1. Cd2ZnSe2S in #36: perturbation theory (r2SCAN) high-frequency dielectric constant used as input to AMSET 6.1
2. barium selenide BaSe2 in #15, temperature: 600, bands: hse06, carriers: electrons, doping: 19: perturbation theory (r2SCAN) high-frequency dielectric constant used as input to AMSET 6.6
3. CdZnSeS in #160: perturbation theory (r2SCAN) high-frequency dielectric constant used as input to AMSET 6.1
4. SiTe2 in C2/c: perturbation theory (r2SCAN) high-frequency dielectric constant used as input to AMSET 9.2
5. Na2GeP2 in #72: perturbation theory (r2SCAN) high-frequency dielectric constant used as input to AMSET 6.7
6. Lu3Au3Bi2Sb2 in I213, temperature: 600, bands: hse06, carriers: holes, doping: 19: perturbation theory (r2SCAN) high-frequency dielectric constant used as input to AMSET 27.9